First-principles data

orthorhombic Ta<sub>4</sub>GeC<sub>2</sub> (space group Cmcm); DFT-r2SCAN; Drude plasma frequency: 3.21 eV; rms band velocity at the Fermi level: 3.95 ×10⁵ m/s; electrical resistivity times electron MFP: 19.9 ×10⁻¹⁶ Ω m²; minimum plasma frequency: 2.89 eV; maximum plasma frequency: 3.63 eV; resistivity × MFP along the best axis: 16.1 ×10⁻¹⁶ Ω m²